At the r2SCAN level, a neutral Ca vacancy in Ca4Al6O13 [I-43m] shows a change in total supercell magnetisation on introducing a vacancy of 2 Bohr magnetons. According to r2SCAN+U, a neutral O vacancy in FeGa7(BAs4O16)(AsO4)5 [C2, #5] has a change in total supercell magnetisation on introducing a vacancy of 0.00 Bohr magnetons. At the r2SCAN level, a neutral In vacancy in In2SbP [I-42d, #122] shows a change in total supercell magnetisation on introducing a vacancy of 0.00 Bohr magnetons. According to r2SCAN, a neutral Ga vacancy in Cs4Li4Cu2Ga2Se5S3 [C2, #5] has a change in total supercell magnetisation on introducing a vacancy of 3 Bohr magnetons.